Calculated properties

When ordered Mg0.2Zn0.8Se (space group I-4) is calculated with HSE06, the minimum vertical separation between the two lowest conduction bands near the CBM (HSE06, up to 5 eV) is 2.89 eV.
When NaLi2YP2 (space group P-3m1) is calculated with HSE06, the minimum vertical separation between the two lowest conduction bands near the CBM (HSE06, up to 5 eV) is 2.00 eV and the HSE06 limited electron DOS mass is 1.26 m_e.
We ran HSE06 on Sr5Ga6O14 (space group P21/c) and found that its minimum vertical separation between the two lowest conduction bands near the CBM (HSE06, up to 5 eV) is 1.43 eV.